Computed values

At the r2SCAN level, WPO4 (Amm2, no. 38) (remark: doubtful: two programs disagree under PBEsol) shows a volume of the conventional unit cell of 186.6 Å³ and a number of formula units Z of 2. At the MACE-MPA-0 (machine-learned potential) level, AlGa2InO6 (Cm, no. 8) shows a unit cell volume of 229.8 Å³ and a number of formula units Z of 2. According to PBE, Al3P2As (Imm2) has a volume of the conventional unit cell of 261.2 Å³, a number of atoms in the cell of 12 and a volume per atom of 21.76 Å³. According to HSE12s+SOC, ordered Cd0.2Hg0.6Zn0.2S (R3m, no. 160) has a volume of the unit cell (hexagonal axes) of 732.1 Å³ and a number of atoms in the cell of 30. At the r2SCAN level, Gd2RuAl3 (P63/mmc) shows a unit-cell volume (Z = 2) of 233.6 Å³ and a volume per atom of 19.47 Å³. At the HSE06 level, ScPSe4 (C2/m) shows a unit cell volume (Z = 4) of 721.7 Å³. At the PBEsol level, FeZrO3 (R-3) (remark: not the ground state) shows a volume of the conventional unit cell (hexagonal axes) of 344.4 Å³, a number of formula units Z of 6 and a volume per atom of 11.48 Å³. According to rigid-ion Morse (force field), NiAs-type BaO has a volume of the conventional unit cell (Z = 2) of 83.57 Å³. At the MACE-MPA-0 (machine-learned potential) level, ordered GeSe0.25Te0.75 (P4/mmm, no. 123) shows a cell volume of 207.7 Å³, a number of atoms in the cell of 8 and a volume per atom of 25.97 Å³. According to PBE, γ-AlTi (P4/mmm, no. 123) has a unit cell volume of 32.42 Å³ and a number of atoms in the cell of 2. At the MACE-MPA-0 (machine-learned potential) level, Cd3Al3Sb3S2O (Cm) shows a cell volume V of 622.5 Å³ and a number of formula units Z of 2. At the r2SCAN level, SnFe2CaO6 (C2/c, no. 15) shows a unit cell volume (40 atoms) of 508.8 Å³.